DFT results

Task: estimate the r2SCAN result for orthorhombic InSbO4 (No. 63).
Answer: unit cell volume (Z = 4) 347.7 Å³ and volume per atom 14.49 Å³

Q: What does r2SCAN give for tetragonal BiIn4Mg5 (No. 123)?
A: The unit cell volume is 237.6 Å³ and the number of formula units Z is 1.